| Formula | Space group | Case | Method | Remark | Result | lab value |
|---|---|---|---|---|---|---|
| magnesium nickel oxide (Mg4NiO5) | P-3m1, No. 164 | - | r2SCAN+U | - | shear modulus 129 GPa; Young's modulus 310 GPa | - |
| palladium aluminum selenide (PdAl2Se4) | P-42m, No. 111 | - | mBEEF | - | density of states within about 0.2 eV of the Fermi level 0.694 states/eV per atom | - |
| GdLuO3 | Pnma | neutral Gd vacancy, Gd-rich | r2SCAN | Another defect let the crystal relax to a form that is 4 meV per atom lower, so the crystal is unstable at 0 K, and these numbers are for the undistorted form | unrelaxed formation energy 14.46 eV; change of net moment 6 μB | - |
| NaCl-type CdSe | - | -0.75% strain applied along the [001] axis | OFR2 | - | calculated band gap 0.00 eV | unstrained CdSe (hexagonal, P63mc): band gap 1.7 eV |
| intermetallic Ag2Cu3 | R-3m, No. 166 | (10-11)-oriented surface, d_slab = 9.4 Å | HSE06 | - | work function 4.19 eV | - |
| Ag2BaGeS4 (001)/P (010) interface | - | - | r2SCAN+rVV10 | - | work of separation 0.309 J/m²; shortest distance across 2.78 Å; interface dipole 0.256 eV | - |
| hafnium molybdenum oxide (HfMoO4) | C2/m, No. 12 | T/K = 600 | r2SCAN+U | - | median speed (heat carriers along the best direction) 3.3 km/s; median lifetime (heat carriers along the best direction) 3.6 ps | - |
| aluminum gallium sulfide (AlGaS5) | I-4, No. 82 | - | TM | - | volume 19.8 Å³/atom | - |
| Rb3ZnH5 | I4/mcm | - | HSE06 | - | calculated band gap 4.32 eV | - |
| KCl (100)/Cu2CdGeTe4 (001) interface | - | - | r2SCAN+rVV10 | - | work of separation 0.29 J/m²; shortest distance across 2.41 Å; interface dipole -1.00 eV | - |
| amorphous 65.5SnO2·11.7In2O3·17.5SiO2·5.3Ga2O3 | - | - | r2SCAN+rVV10 | a learned potential made the glass | density 5.96 g/cm³ | - |
| intermetallic NiRh5Ga6 | C2/m, No. 12 | - | r2SCAN | - | reflectance (450 nm) 47 %; reflectance (550 nm) 45 %; reflectance (633 nm) 47 %; reflectance (650 nm) 48 % | - |
| intermetallic Ta2NbRh | P4/mmm, No. 123 | - | r2SCAN | - | unscreened plasma energy of free electrons 5.25 eV; least unscreened plasma energy over polarisations 4.37 eV; lowest plasmon 21.98 eV; plasmonic quality −ε1/ε2 at 633 nm 0.32; sunlight absorbed by an opaque piece 34 %; daylight through a 10 nm film 18 % | - |
| gold iodide (AuI7) | P-1, No. 2 | - | r2SCAN+rVV10 | - | electron density of states mass 2.5 m_e; effective density of conduction states at 300 K 1e+20 per cm³; distance to the next conduction band 1.14 eV; hole mass 0.79 m_e; hole density of states mass 2.0 m_e; effective density of valence states at 300 K 7e+19 per cm³ | - |
| EuB2H8 | Pbcn, No. 60 | (010)-oriented surface, top layer 2 H, then Eu, from the bulk band edges | HSE06 | - | surface ionization energy 5.09 eV | - |
| intermetallic LaMg6Ga2 | P4/mmm, No. 123 | - | r2SCAN | - | plasma frequency 4.77 eV; rms Fermi velocity 7.59 ×10⁵ m/s; resistivity times mean free path 17.3 ×10⁻¹⁶ Ω m²; lowest plasma frequency 4.76 eV; highest plasma frequency 4.81 eV; resistivity times mean free path along best axis 17.0 ×10⁻¹⁶ Ω m² | - |
| cesium silver nickel chloride (Cs2AgNiCl6) | I4/mmm, No. 139 | - | r2SCAN+U+rVV10 | - | magnetic moment 0.10 μB/atom | - |
| GdHSe | P-6m2, No. 187 | - | r2SCAN | - | distance to the next valence band of its spin 0.83 eV | - |
| YPaGe2O8 | I-4m2 | - | r2SCAN | - | elastic constant (C11) 309 GPa; elastic constant (C12) 70.5 GPa; elastic constant (C13) 120 GPa; elastic constant (C33) 375 GPa; elastic constant (C44) 65.3 GPa; elastic constant (C66) 26.3 GPa | - |
| magnesium gold fluoride (MgAu2F12) | P-4m2, No. 115 | - | r2SCAN+rVV10 | - | electron mass (in the ab plane) 1.5 m_e; electron mass (along c) 3.7 m_e | - |
| ringwoodite (Mg2SiO4) | - | - | PBEsol | - | lowest optical phonon at the zone centre (negative if imaginary) 201.7 cm⁻¹; mean lattice thermal conductivity at 300 K 32.27 W/(m K); mean lattice thermal conductivity at 300 K with a single isotope of each element 33.24 W/(m K) | Mg2SiO4 (forsterite, Pnma): thermal conductivity 3.35 W/(m K) (298 K, substrate ceramic) |
| barium zinc vanadium oxide (BaZnV2O7) | P2_1/c, No. 14 | - | r2SCAN | - | strongest infrared line 772 cm-1; strongest infrared line's intensity 1321 km/mol; total infrared intensity 7667 km/mol; highest polar longitudinal frequency 990 cm-1 | - |
| BaSiO3 | P2_12_12_1, No. 19 | point defect K_{Ba} | DD-RSH-CAM | further charges may be stable | zero phonon line (electron capture at charge 0) 6.32 eV; relaxation energy (electron capture at charge 0) 1.71 eV; mean phonon energy (electron capture at charge 0) 76 meV; classical barrier to nonradiative capture (electron capture at charge 0) 3.11 eV; emission peak if radiative (electron capture at charge 0) 4.61 eV; emission width at 300 K (electron capture at charge 0) 0.89 eV | - |
| intermetallic Rh5Ni | P4/mmm, No. 123 | - | HSE06 | without LO-TO splitting | highest zone-center phonon 275 cm-1 | - |